Simulation summary

MgScS2 (space group R-3m)
functional: r²SCAN
number of electrons in occupied 3d states per Sc atom: 2.0
number of electrons in occupied 3p states per S atom: 5.1
barycentre of the filled part of the S 3p band referenced to the Fermi energy: -5.51 eV

Al4Y3Si2 (space group P-62m)
functional: r²SCAN
Y 4d partial density of states at the Fermi level per eV per Y atom: 0.70
Al 3p partial density of states at the Fermi level per eV per Al atom: 0.16
Si 3p partial density of states at the Fermi level per eV per Si atom: 0.099

Ga2Te5 (space group Pnnm)
functional: perturbation theory (r²SCAN)
ε∞ used in AMSET: 12.0

SnCu2TlF8 (space group P-1)
functional: r²SCAN+U
DOS at EF with SOC: 0.37 per eV per atom